First-principles data

Compound & Space group & Case & Method & Remark & Result \\
\hline
theta-Al2O3 & C2/m & vacant O site next to H in an interstitial position (Va_O–H_i) & HSE06 & - & binding energy (positive if they attract) (v_O(+2) + H_i(+1) → v_O–H_i(+3)) -0.61 eV; binding energy (positive if they attract) (v_O(0) + H_i(-1) → v_O–H_i(-1)) 0.03 eV \\
tetragonal SnZrSi2O8 & I-4 & (001) biaxial strain, ε = +3% & PBEsol & - & volume 10.1 Å³ per atom \\
tetragonal Cu3Pd4Fe & P4/mmm & - & r2SCAN & - & plasma frequency 5.02 eV; rms Fermi velocity 6.91 ×10⁵ m/s; resistivity times mean free path 16.1 ×10⁻¹⁶ Ω m²; lowest plasma frequency 4.69 eV; highest plasma frequency 5.18 eV; resistivity times mean free path along best axis 14.5 ×10⁻¹⁶ Ω m² \\
tetragonal NiErBC & P4/nmm & - & r2SCAN & - & resistivity times mean free path along worst axis 25.7 ×10⁻¹⁶ Ω m² \\
F-43m CdSe(110) on F-43m BAs(110) & - & - & r2SCAN+rVV10 & - & work of separation 0.793 J/m²; shortest distance across 2.08 Å; interface dipole -0.546 eV \\
orthorhombic In2LaSr & Pmmm & - & r2SCAN & - & energy of formation -0.57 eV per atom \\
hexagonal Ni2ErB & P6222 & - & r2SCAN & - & density 9.41 g/cm³; energy above competing phases 13 meV/atom; states at Fermi level 0.27 per eV per atom \\
monoclinic Zn2Li3SbO6 & C2/m & W-on-Sb substitution (W_Sb) & r2SCAN with HSE06 band edges & - & emission width at 300 K (hole capture at charge 0) 0.72 eV \\
tetragonal SnNi8 & I4/mmm & (001) biaxial strain, ε = +3% & HSE06 & doubtful: the cell isn't fully relaxed & net moment 0.67 μB per atom \\
tetragonal SnCaTe2 & P4/mmm & - & PBEsol & doubtful: the gap is so narrow that the bands may be inverted & hole mass (harmonic mean over directions) 0.038 m_e \\
monoclinic GeSiON2 & P21 & - & r2SCAN & - & vibrational free energy (50 K) 100 meV/atom; vibrational free energy (100 K) 99 meV/atom; vibrational free energy (200 K) 94 meV/atom; vibrational free energy (298 K) 83 meV/atom; vibrational free energy (600 K) 21 meV/atom; vibrational free energy (1000 K) -112 meV/atom \\
rhombohedral Ba3SeO6 & R-3 & neutral vacant O site (Va_O), 30-site supercell, all Δμ = 0 relative to the elemental phases & MACE-MPA-0 (machine-learned potential) & - & defect formation energy 2.57 eV \\